Simulation summary

Compound, Functional, Remark, Optical constant n at 633 nm
"glassy silicon-nitrogen-hydrogen (52 at.% Si, 31 at.% N and 17 at.% H, 2.499 g/cm3)", r2SCAN with HSE06's shift, a learned potential made the glass; this method failed a lab check: refractive index, 2.821